Computed values

hexagonal NaIrTe2 (P63/mmc)
functional: MACE-MPA-0+D3(BJ) (machine-learned potential)
ΔH_f: -0.42 eV/atom

Y3Pd8Au (R3m)
functional: DFT (r2SCAN)
worst-axis resistivity scaling figure of merit ρ_0 × λ: 22.6 ×10⁻¹⁶ Ω m²

tetragonal NaZn2GaTe4 (I-42m)
functional: DD-RSH-CAM with spin-orbit coupling
computed bandgap energy: 2.09 eV

monoclinic La6Cu2Sn7 (C2/m)
functional: DFT (r2SCAN)
elastic shear modulus: 32.2 GPa
E-modulus: 82.4 GPa
Poisson's coefficient ν: 0.28
density: 6.98 g/cm³
hydrostatic bulk modulus: 61.6 GPa
elastic anisotropy (universal index): 1.0

tetragonal MnCo5Ga2 (I4/mmm)
functional: DFT (r2SCAN)
EFG V_zz (Mn): 1.07 ×10²¹ V/m²
Mn-site field-gradient asymmetry parameter: 0.00
size of the Mn NMR quadrupolar coupling C_Q: 8.52 MHz
Mn NQR frequency ν_NQR (highest line): 2.55 MHz
EFG V_zz (Ga): -2.54 ×10²¹ V/m²
Ga-site field-gradient asymmetry parameter: 0.00

(310) cubic HfRe surface (Pm-3m)
functional: DFT (r2SCAN)
work function: 3.70 eV

rhodochrosite (manganese(II) carbonate) (R-3c)
functional: r²SCAN+U with the gap of HSE06, with independent particles
optical constant k of the film at 365 nm: 0.00
film RI at 365 nm: 1.81

tetragonal Co5AlCu (I4mm)
functional: hybrid DFT (HSE06)
remark: doubtful: it includes the strain energy of another functional's geometry
ΔH_f: -0.11 eV/atom